First-principles data

r2SCAN meta-GGA predicts that TiPdAg2 (P4mm) has a shear modulus of 38.8 GPa, a Young's modulus of 105 GPa, a Poisson ratio of 0.36, a density of 9.30 g/cm³, a hydrostatic bulk modulus of 122 GPa and a universal anisotropy index of 1.4. r2SCAN meta-GGA predicts that Zr2CuSb3 (P-4m2) has a shear modulus of 47.8 GPa, a Young's modulus of 123 GPa, a Poisson ratio of 0.29, a density of 7.63 g/cm³, a hydrostatic bulk modulus of 97.7 GPa and a universal anisotropy index of 0.59.